First-principles data

Ba2ZrTiS6 [Fm-3m] by MACE-MPA-0 (machine-learned potential) → unit cell volume (40 atoms) 960.9 Å³, volume per atom 24.02 Å³
hexagonal PtMnP [#189] by MACE-MPA-0 (machine-learned potential) → unit cell volume (9 atoms) 130.1 Å³, volume per atom 14.46 Å³